Computed values

When a S-on-Si antisite defect (SSi) in Y4Si2O7S3 (I41/amd) is calculated with HSE06 (remark: further charges may be stable), the transition level above valence band (+2/0) is 1.21 eV and the transition level below conduction band (+2/0) is 2.33 eV.